Crystal; Symmetry; System; Method; Remark; Defect formation enthalpy ΔHf [eV]
Mo2 S5 Te1 W1; P3m1, #156; neutral antisite Mo on the W sublattice, 63-atom cell, from the pure elements; rev-vdW-DF2; doubtful: it includes the strain energy of another functional's geometry; -0.14
Si1 Ti2; I4/mcm, #140; neutral vacant Ti site, Ti-rich; DFT-r2SCAN; -; 4.08
Cu4 In1 Mn1; P6₃mc, #186; neutral antisite Cu on the Mn sublattice, 36-atom cell, from the pure elements; DFT-HSE06; doubtful: it includes the strain energy of another functional's geometry; 0.71
YCu2Bi2Te2O4; I4/mmm; neutral Bi vacancy, 33-atom cell, from the pure elements; SOGGA; doubtful: it includes the strain energy of another functional's geometry; 4.80